[r²SCAN] Hf2Fe5GeB2 (space group P4/mbm): volume = 11.6 Å³ per atom
[r2SCAN+U+rVV10] Ca2TiWO6 (space group P21/c): volume = 11.5 Å³ per atom